Computed values

BaPbCl4 [Pmc21] by r²SCAN → calculated density 4.76 g/cm³, formation energy ΔE<sub>cp</sub> relative to the most competing phases 11 meV/atom, cohesion energy 3.84 eV atom⁻¹
Mo2SbP [P-6m2], on the lattice of Mo2AsP by PBEsol → near-Fermi-level density of states (DOS, window half-width ≈ 0.2 eV) 0.487 states/eV per atom, ⟨v<sub>F</sub>⟩ 5.396 10⁵ m/s, directionally averaged bare plasma frequency 5.338 eV, ħω_p,ab 4.943 eV, unscreened plasma frequency along c 6.050 eV, orientation-averaged ρλ product 10.26 10⁻¹⁶ Ω m²
rhombohedral GaLuF<sub>6</sub> [R-3] by r²SCAN → volume per atom 14.5 Å3/atom
rhombohedral VAcF<sub>6</sub> [R-3] by r2SCAN+rVV10 → calculated density 6.53 g/cm³, formation energy ΔE<sub>cp</sub> relative to the most competing phases 8 meV/atom, cohesion energy 5.72 eV atom⁻¹
trigonal MoNbTaP<sub>3</sub> [P3m1] by r²SCAN → lowest optical phonon frequency at Γ (imaginary shown as negative) 142.7 cm⁻¹
monoclinic InAu<sub>4</sub> [P2<sub>1</sub>/m] by r²SCAN → calculated density 16.49 g/cm³, formation energy ΔE<sub>cp</sub> relative to the most competing phases 0 meV/atom, cohesion energy 3.33 eV atom⁻¹, DOS at the Fermi level 0.30 per eV per atom
orthorhombic SnPbTe<sub>2</sub> [Pmma] by WC (remark: doubtful) → near-Fermi-level density of states (DOS, window half-width ≈ 0.2 eV) 0.100 states/eV per atom
orthorhombic Mo<sub>2</sub>WNbSe<sub>8</sub> [Pmm2], Sb-for-Se substitution (Sb<sub>Se</sub>) (site 1 of 4), 1 in 16 by GFN1-xTB (tight binding) → near-Fermi-level density of states (DOS, window half-width ≈ 0.4 eV) 0.382 states/eV per atom
monoclinic Nb<sub>4</sub>Ta<sub>2</sub>AsP<sub>5</sub> [Cm], -1% uniaxial strain along [001] by PBE → longest P bond length in the first coordination shell 2.563 angstrom, strain averaged over the two transverse directions 0.367 %
Al-doped 4H-SiC (N_Al = 10^19.2 cm⁻³, T<sub>growth</sub> = 1600 °C, anion share = 1) by VASP (PBEsol with hybrid band edges) → log₁₀ of the hole density in cm⁻³ 16.80, log10(compensating charge concentration [cm^-3]) 15.95, supersaturation Δμ -0.162 eV
tetragonal ordered Nb<sub>0.25</sub>Ta<sub>0.75</sub> [P4/mmm] by r²SCAN → near-Fermi-level density of states (DOS, window half-width ≈ 0.2 eV) 1.350 states/eV per atom, ⟨v<sub>F</sub>⟩ 5.282 10⁵ m/s, Hill shear modulus 58.28 GPa, E<sub>Hill</sub> 159.0 GPa, C11 276.7 GPa, C12 150.4 GPa
tetragonal NiSr<sub>2</sub>TeO<sub>6</sub> [I4/m], transition: Néel by r2SCAN linear response, mean field → linear-response MFA antiferromagnetic transition temperature T_N 96 K